Simulation summary

We ran r2SCAN on MgMoRh6 (P4/mmm, tetragonal) and found that its bulk modulus is 237 GPa.
We ran r2SCAN on Ni4TlYb (F-43m, cubic) and found that its sizes of spin moments (with spin-orbit coupling, Yb) is 0.16 μB, its sizes of spin moments (with spin-orbit coupling, Ni) is 0.27 μB and its net spin moment (with spin-orbit coupling) is 1.05 μB per formula unit.
When Co2CrMn5 (I4/mmm, tetragonal) is calculated with r2SCAN, the interband ε2 (3 eV) is 23 and the interband ε2 (5 eV) is 7.6.
When AgCu2Ni(11-20) surface (R3m, rhombohedral) (3.9 Å thick layer) is calculated with PBEsol, the surface energy is 1.70 J/m².